Simulation summary

Ag2BeGeTe3Se [P1, triclinic] | HSE06 | volume of the unit cell (8 atoms) 218.0 Å³ | volume per atom 27.25 Å³